DFT results

Q: What does r2SCAN+rVV10 give for Ga₂S₂Te in Cc, monoclinic (evaluated at temperature T = 300 K)?
A: The lattice thermal conductivity (κ_l) along [100] is 4.2 W/mK, the lattice thermal conductivity along the b axis is 3.5 W/mK and the c-axis lattice thermal conductivity is 5.8 W/mK.

Q: What does r²SCAN give for CuDy₃S₇Si in P6₃, hexagonal (evaluated at temperature T = 600 K)?
A: The lattice component of thermal conductivity (κ_l) is 1.1 W/mK, the lattice thermal conductivity κ_pure of isotopically pure material is 1.1 W/mK, the κ_L at 100 nm grain size is 0.92 W/mK, the thermal diffusivity due to phonons is 0.56 mm²/s, the isochoric heat capacity Cv is 2.01 MJ/(m³ K) and the C_v-weighted anharmonic phonon linewidth as % of frequency is 4.1.

Task: estimate the r²SCAN result for Mg4Nb2O9 in P-3c1 (at 600 K).
Answer: lattice thermal conductivity (κ_l) along [100] 3.8 W/mK, lattice thermal conductivity along the b axis 3.8 W/mK and c-axis lattice thermal conductivity 3.8 W/mK

Q: What does r²SCAN give for O₆PtSnSr₂ in P2₁/c, monoclinic (evaluated at temperature T = 300 K)?
A: The lattice component of thermal conductivity (κ_l) is 3.8 W/mK, the lattice thermal conductivity κ_pure of isotopically pure material is 3.8 W/mK, the κ_L at 100 nm grain size is 2.9 W/mK, the thermal diffusivity due to phonons is 1.4 mm²/s, the isochoric heat capacity Cv is 2.61 MJ/(m³ K) and the C_v-weighted anharmonic phonon linewidth as % of frequency is 3.0.

Task: estimate the r²SCAN result for thallium(III) fluoride in Pnma, orthorhombic (evaluated at temperature T = 300 K).
Answer: lattice component of thermal conductivity (κ_l) 2.4 W/mK, lattice thermal conductivity κ_pure of isotopically pure material 2.4 W/mK, κ_L at 100 nm grain size 2.0 W/mK, thermal diffusivity due to phonons 0.81 mm²/s, isochoric heat capacity Cv 2.92 MJ/(m³ K) and C_v-weighted anharmonic phonon linewidth as % of frequency 5.3

Q: What does r2SCAN+U give for MnTi2O5 in C2/c (at 600 K)?
A: The lattice thermal conductivity (κ_l) along [100] is 3.4 W/mK, the lattice thermal conductivity along the b axis is 2.9 W/mK and the c-axis lattice thermal conductivity is 3.5 W/mK.

Task: estimate the r²SCAN result for BaCaGaF7 in P2/c (at 300 K).
Answer: lattice thermal conductivity (κ_l) along [100] 1.4 W/mK, lattice thermal conductivity along the b axis 1.3 W/mK and c-axis lattice thermal conductivity 1.1 W/mK

Q: What does r2SCAN+rVV10 give for Cs3In2Cl9 in R-3c (at 300 K)?
A: The lattice component of thermal conductivity (κ_l) is 0.51 W/mK, the lattice thermal conductivity κ_pure of isotopically pure material is 0.51 W/mK, the κ_L at 100 nm grain size is 0.45 W/mK, the thermal diffusivity due to phonons is 0.38 mm²/s, the isochoric heat capacity Cv is 1.34 MJ/(m³ K) and the C_v-weighted anharmonic phonon linewidth as % of frequency is 5.8.

Task: estimate the r2SCAN+rVV10 result for ordered Cd₀.₅Zn₀.₅Se in I-42d, tetragonal (evaluated at temperature T = 300 K).
Answer: lattice thermal conductivity (κ_l) along [100] 5.8 W/mK, lattice thermal conductivity along the b axis 5.8 W/mK and c-axis lattice thermal conductivity 5.3 W/mK

Task: estimate the r2SCAN+U result for EuFeO₆Te in P-31c, trigonal (evaluated at temperature T = 300 K).
Answer: lattice component of thermal conductivity (κ_l) 5.8 W/mK, lattice thermal conductivity κ_pure of isotopically pure material 5.8 W/mK, κ_L at 100 nm grain size 4.3 W/mK, thermal diffusivity due to phonons 2.4 mm²/s, isochoric heat capacity Cv 2.44 MJ/(m³ K) and C_v-weighted anharmonic phonon linewidth as % of frequency 1.5

Q: What does r2SCAN+rVV10 give for hexagonal Sb₂Te in P-3m1, trigonal (evaluated at temperature T = 600 K) (remark: metallic, and in good metals electrons carry most of the heat; the lattice part leaves out scattering by electrons, so may be too high)?
A: The lattice component of thermal conductivity (κ_l) is 0.95 W/mK, the lattice thermal conductivity κ_pure of isotopically pure material is 0.95 W/mK, the κ_L at 100 nm grain size is 0.88 W/mK, the thermal diffusivity due to phonons is 0.73 mm²/s, the isochoric heat capacity Cv is 1.30 MJ/(m³ K) and the C_v-weighted anharmonic phonon linewidth as % of frequency is 4.9.

Q: What does r2SCAN+U give for AlVW2O8 in P2/c (at 300 K)?
A: The lattice thermal conductivity (κ_l) along [100] is 13 W/mK, the lattice thermal conductivity along the b axis is 10 W/mK and the c-axis lattice thermal conductivity is 11 W/mK.